Simulation summary

[r²SCAN+rVV10] Bi2Po2Te in R3m: compression modulus = 32 GPa
[DFT-r2SCAN] Y5SiS4 in I4/m: plasma energy ħω_p along a = 4.7 eV, Drude plasma energy ħω_p in the c direction = 5.4 eV
[DFT-r2SCAN] VCr2Ga(100) surface in Ama2, a half layer of Cr termination above VCrGa, pattern: 1 of 2 that end so: directionally averaged tensile surface stress = 1.1 N/m
[SevenNet-l3i5 (machine-learned potential)] Mg4Sc3Ag in P4/mmm: wavenumber of the lowest-lying optical phonon at the Brillouin zone centre (negative if imaginary) = 56.93 cm-1
[r²SCAN+rVV10] C12H30CdI10N6O6 in P-1: electric field gradient (EFG) Vzz at cadmium nuclei = 2.09 ×10²¹ V/m², Cd quadrupolar asymmetry parameter ηQ = 0.77
[DFT-r2SCAN] KCu(CO3)F in Pmc2_1, temp. 300 K: lattice heat conductivity = 1.7 W/mK, lattice contribution to thermal conductivity in the isotopically pure limit = 1.7 W/mK, lattice thermal conductivity at a crystallite size of 100 nm = 1.5 W/mK, lattice contribution to the thermal diffusivity = 0.76 mm²/s, constant-volume volumetric heat capacity ρc_v = 2.30 MJ/(m³ K), anharmonic linewidth/frequency (heat-capacity-weighted, %) = 5.1
[CHGNet 0.3.0 (machine-learned potential)] Ni3Ga in I4/mmm (remark: doubtful: it relaxed to a cell whose proportions differ from the given one's by over 8%): C44 = 53.84 GPa, Voigt-Reuss-Hill Poisson ratio ν_VRH = 0.412, longitudinal sound velocity vl (polycrystalline) = 4.915 km s⁻¹, shear sound speed (polycrystalline) = 1.898 km s⁻¹, ΘD (elastic) = 284.8 K
[SevenNet-0 (machine-learned potential)] K3O4Br in I4/mmm: wavenumber of the lowest-lying optical phonon at the Brillouin zone centre (negative if imaginary) = -95.11 cm-1
[DFT-r2SCAN] A15 Zr3Sn: perceptual lightness L* = 79, a* = 3, colour coordinate b* = 7, CIE 1976 a,b chroma = 8
[r²SCAN+rVV10] AuSiF6 in P-1, temp. 300 K: constant-volume volumetric heat capacity ρc_v = 2.64 MJ/(m³ K)
[DFT-PBEsol] Ta3NbAs4O4 in P1: wavenumber of the lowest-lying optical phonon at the Brillouin zone centre (negative if imaginary) = 88.66 cm-1
[DFT-r2SCAN] GeO2 (germanium oxide) in Pnma, (010) facet: γ_surf = 0.63 J/m2
[DFT-r2SCAN] Pt2AuSn4 in R-3m: Fermi-level DOS including spin-orbit effects = 0.29 per eV per atom
[r²SCAN+U+rVV10] Mn2P4O13 in C2/c: ΔE_hull = 9 meV atom⁻¹, volumetric mass density = 3.01 g cm⁻³
[GFN1-xTB (tight binding)] hexagonal boron nitride, under +3.6% shear between [11-20] and [0001]: wavenumber of the lowest-lying optical phonon at the Brillouin zone centre (negative if imaginary) = 10.55 cm-1
[r²SCAN+U+rVV10] Ra2MnBr6 in P2_1/c: ΔE_hull = 6 meV atom⁻¹, volumetric mass density = 5.41 g cm⁻³, DFT+SOC formation energy = -2.082 eV per atom
[DFT-r2SCAN] NaCl-type thulium monosulphide: mean atomic volume = 19.7 Å³/atom
[DFT-HSE06] Sc2Pd2Sn in P4/mbm: DOS near EF (about ±0.2 eV) = 0.375 states/eV per atom
[DFT-r2SCAN] TlMnTiS3 in Cmcm: maximum sphere-projected spin moment = 3.79 μ_B
[r²SCAN+rVV10] C15H8ClNO2 in P-1: modulus of rigidity = 6.0 GPa, tensile modulus = 15.6 GPa, Poisson coefficient = 0.30, volumetric mass density = 1.65 g cm⁻³, B = 12.4 GPa, universal anisotropy index A^U = 5.3
[DFT-HSE06] Zn2MnSbO6 in P1: highest Mn on-site moment magnitude within atom-centered spheres = 3.33 μ_B
[DFT-r2SCAN] MnCo2CuN in P4/mmm: site-resolved magnetic moment (Mn) = 3.08 μ_B, site-resolved magnetic moment (Co) = 1.52 μ_B, site-resolved magnetic moment (Cu) = 0.08 μ_B, site-resolved magnetic moment (N) = 0.03 μ_B
[DFT-r2SCAN] Mg3Ga3N5(100) surface in P2_1/c: γ_surf = 0.73 J/m2
[r²SCAN+rVV10] LaCuTe2 in P2_1/c: energy separation between the two highest valence bands = 0.00 eV